Compound; Symmetry; Theory; Result
Pt-Ag-Cu compound PtAgCu4; Pm; EAM (force field); conventional cell volume (6 atoms) 78.46 Å³
hafnium zirconium carbide (HfZr3C); Pm-3m; DFT-PBEsol; "conventional cell volume 95.13 Å³; number of atoms in the cell 5"
CuAu-ordered GaAlAs2; P-4m2; DFT-PBEsol; "volume of the unit cell 91.27 Å³; number of atoms in the cell 4; volume per atom 22.82 Å³"
barium copper oxide (Ba3CuO5); I4/mcm; DFT (r2SCAN); unit-cell volume (Z = 4) 616.3 Å³
Co-Sn compound CoSn2; Fm-3m; DFT-PBEsol; "conventional cell volume 229.0 Å³; number of atoms in the cell 12"
YPTe; Pnma; DFT (r2SCAN); unit-cell volume (Z = 4) 290.9 Å³
Ba2Sr2Ti3GeO12; Pn-3m; DFT-PBEsol; "cell volume 478.8 Å³; number of atoms in the cell 40"
L12 Ni3Si; -; r2SCAN+D3; "volume of the conventional unit cell 40.96 Å³; number of formula units Z 1; volume per atom 10.24 Å³"
calcium arsenide (Ca3As4); Fdd2; r2SCAN+rVV10; "conventional cell volume 1365 Å³; number of atoms in the cell 56"
tin germanide (SnGe); P63mc; DFT-PBEsol; "conventional cell volume 113.9 Å³; number of formula units Z 2"
KC2O2N5; P21/c; DFT (r2SCAN); unit cell volume (40 atoms) 541.2 Å³
copper silicide (Cu4Si); P213; DFT (r2SCAN); "volume of the unit cell 234.0 Å³; number of formula units Z 4"
W-Pt-Cu compound WPt4Cu3; I4/mmm; DFT-PBEsol; "volume of the unit cell 220.8 Å³; number of formula units Z 2; volume per atom 13.80 Å³"
L10 NiPt; P4/mmm; MEAM (force field); "conventional cell volume 25.99 Å³; number of atoms in the cell 2"
NaGaSe2; I-42d; DFT (r2SCAN); "conventional cell volume 422.6 Å³; number of formula units Z 4"
Ta2VS2Se4; P3m1; rev-vdW-DF2; "volume of the conventional unit cell 189.0 Å³; number of formula units Z 1; volume per atom 21.00 Å³"
RaSrY4O8; Pmc21; DFT (r2SCAN); "volume of the conventional unit cell 431.2 Å³; number of atoms in the cell 28"
B2 YMg; -; DFT (r2SCAN); volume of the conventional unit cell (2 atoms) 55.62 Å³
silver gallium selenide (AgGaSe2); P3m1; DFT (LDA); "unit cell volume 96.68 Å³; number of atoms in the cell 4; volume per atom 24.17 Å³"
Y-Zr-Ni-Al compound YZr2Ni3Al3; Imm2; MACE-MPA-0 (machine-learned potential); "unit cell volume 601.9 Å³; number of atoms in the cell 36"
palladium molybdenum silicide (Pd6MoSi6); P6/mmm; r2SCAN+rVV10; conventional cell volume (13 atoms) 189.7 Å³
RuPtAl2; P4/mmm; DFT (LDA); volume of the unit cell (4 atoms) 53.09 Å³
K2TeO3; Cm; hybrid DFT (HSE06); cell volume V (Z = 2) 249.1 Å³
rutile SnO2; -; rev-vdW-DF2; "unit cell volume (Z = 2) 76.40 Å³; volume per atom 12.73 Å³"